Calculated properties

When Mn incorporated on the Mg sublattice (MnMg) in Mg3Te2Se in Cc, No. 9 (crystallographic site 4a located at 0.03, 0.42, 0.02) is calculated with r²SCAN+rVV10 with HSE06 band edges (remark: further charges may be stable), the transition level above valence band (+1/0) is 0.24 eV and the transition level below conduction band (+1/0) is 2.96 eV.
When a H interstitial defect (H_i) in CuGa2AsS2 in I-4m2, No. 119 is calculated with r²SCAN with HSE06 band edges, the transition level above valence band (+1/-1) is 1.02 eV and the transition level below conduction band (+1/-1) is 0.15 eV.
We ran hybrid DFT (HSE06) on Tb on Na's site in NaSmSe2 in R-3m (remark: further charges may be stable; 4f levels left out) and found that its transition level above valence band (+2/+1) is 2.40 eV, its transition level below conduction band (+2/+1) is 0.14 eV, its transition level above valence band (+1/0) is 2.50 eV and its transition level below conduction band (+1/0) is 0.04 eV.
We ran hybrid DFT (HSE06) on Li incorporated on the Mg sublattice (LiMg) in wurtzite-derived Mg2SbN3 (remark: further charges may be stable) and found that its transition level above valence band (+1/-1) is 0.97 eV and its transition level below conduction band (+1/-1) is 1.73 eV.
When Na on Al's site in amorphous Al2O3 (mean over sites) is calculated with DFT (r2SCAN) (remark: the same calculation in HSE06 failed its lab check; a learned potential made the glass), the transition level above valence band (0/-1) is 0.48 eV, the transition level above valence band (-1/-2) is 0.78 eV and the transition level above valence band (0/-2) is 0.63 eV.